DFT results

| Formula | Symmetry | Case | Functional | Lowest zone-center optical phonon frequency (negative if imaginary) [cm^-1] |
|---|---|---|---|---|
| Ni-Sn compound NiSn | P63/mmc, no. 194 | uniaxially strained by -1.5% along [0001] | HSE06 | 136.9 |
| YIr3B2 (yttrium iridium boride) | P6/mmm, no. 191 | - | PET-OMat-S (machine-learned potential) | 64.40 |